Calculated properties

Formula, Symmetry, Case, Theory, Remark, Result
O3-type NaCrS₂, -, for T = 600 K, r2SCAN, -, median phonon mean free path for heat conduction 8.4 nm; median group speed of heat-conducting phonon modes 3.2 km s⁻¹; median τ of heat-carrying phonons 2.4 ps
amorphous Si52Al28Ge20 oxide, -, -, r2SCAN+rVV10, a learned potential made the glass, site-averaged Al Born charge 2.69 e; site-averaged Ge Born charge 3.20 e; site-averaged O Born charge -1.64 e; site-averaged Si Born charge 3.19 e
monoclinic SrWN₃, "P2₁/c, #14", (1 0 3)-oriented surface, r2SCAN, perhaps lowered by a distortion, surface energy σ 1.00 J/m2
tetragonal Rb₂CuAuBr₆, "I4/mmm, #139", -, r2SCAN + SOC, -, spin-splitting energy ΔE (VB) 0.00 meV; valence-band spin-splitting constant 0.00 eV Å; spin splitting of the conduction band 0.00 meV; SOC-induced spin-splitting parameter α (conduction band) 0.00 eV Å
hexagonal Mg₂RuSi, "P6₃/mmc, #194", -, r2SCAN+rVV10, -, shear modulus 53 GPa; Young's modulus (Y) 136 GPa
triclinic C₁₀H₁₁NTe, "P1̄, #2", under an applied pressure of 1 GPa, r2SCAN+D3(BJ), -, conduction-band effective mass 1.87 m_e
tetragonal BaSr₂Pd₂, "P4/mbm, #127", -, r2SCAN, -, Sr NQCC (absolute value) 48.3 MHz; highest Sr NQR frequency 8.06 MHz; palladium electric field gradient (V_zz) -7.55 ×10²¹ V/m²; Pd-site field-gradient asymmetry parameter 0.90; Pd NQCC (absolute value) 120 MHz; highest Pd NQR frequency 32.4 MHz
tetragonal LaPtCuGa₂, "P4/nmm, #129", -, r2SCAN, -, 450 nm reflectance 49 %; 550 nm reflectance 57 %; 633 nm reflectance 64 %; 650 nm reflectance 64 %